Simulation summary

1. zinc-blende indium(III) phosphide (F-43m, No. 216), Mg(In)–P(In) complex: DFT-r2SCAN minimum energy found with respect to the nearest pair for charge +1 and defect–defect distance 5.91 Å 0.18 eV
2. monoclinic hafnia (P2_1/c, No. 14), Sr(Hf)–Zr(Hf) complex: DFT-r2SCAN minimum energy found with respect to the nearest pair for charge -2 and defect–defect distance 4.54 Å 0.02 eV